First-principles data

Q: What does r2SCAN give for Sc4Cr2Ga3C3 [C2/c]?
A: The states at the Fermi level per eV per atom of its element (Sc 3d) is 0.31, the states at the Fermi level per eV per atom of its element (Cr 3d) is 0.67, the states at the Fermi level per eV per atom of its element (Ga 4s) is 0.029, the states at the Fermi level per eV per atom of its element (Ga 4p) is 0.21 and the states at the Fermi level per eV per atom of its element (C 2p) is 0.091.

Task: estimate the r2SCAN result for Ba3ZnIn2 [Cmmm].
Answer: states at the Fermi level per eV per atom of its element (Ba 5d) 0.69, states at the Fermi level per eV per atom of its element (Zn 3d) 0.004, states at the Fermi level per eV per atom of its element (In 5s) 0.048 and states at the Fermi level per eV per atom of its element (In 5p) 0.85

Task: estimate the r2SCAN result for TaGa3 [I4/mmm].
Answer: states at the Fermi level per eV per atom of its element (Ta 5d) 0.49, states at the Fermi level per eV per atom of its element (Ga 4s) 0.009 and states at the Fermi level per eV per atom of its element (Ga 4p) 0.035

Q: What does r2SCAN give for AuZnGa4 [P222]?
A: The states at the Fermi level per eV per atom of its element (Au 5d) is 0.10, the states at the Fermi level per eV per atom of its element (Zn 3d) is 0.011, the states at the Fermi level per eV per atom of its element (Ga 4s) is 0.093 and the states at the Fermi level per eV per atom of its element (Ga 4p) is 0.29.

Q: What does r2SCAN give for TiAl [Pmma]?
A: The states at the Fermi level per eV per atom of its element (Ti 3d) is 0.87 and the states at the Fermi level per eV per atom of its element (Al 3p) is 0.11.

Q: What does r2SCAN give for BaSrZn4 [Imm2]?
A: The states at the Fermi level per eV per atom of its element (Ba 5d) is 0.88, the states at the Fermi level per eV per atom of its element (Sr 4d) is 0.68 and the states at the Fermi level per eV per atom of its element (Zn 3d) is 0.005.

Task: estimate the r2SCAN result for Ca2PdGa3 [Fmmm].
Answer: states at the Fermi level per eV per atom of its element (Ca 3d) 0.33, states at the Fermi level per eV per atom of its element (Pd 4d) 0.27, states at the Fermi level per eV per atom of its element (Ga 4s) 0.030 and states at the Fermi level per eV per atom of its element (Ga 4p) 0.51

Q: What does r2SCAN give for Sc2Hf3NbN6 [C2/m]?
A: The states at the Fermi level per eV per atom of its element (Sc 3d) is 0.19, the states at the Fermi level per eV per atom of its element (Hf 5d) is 0.18, the states at the Fermi level per eV per atom of its element (Nb 4d) is 1.35 and the states at the Fermi level per eV per atom of its element (N 2p) is 0.088.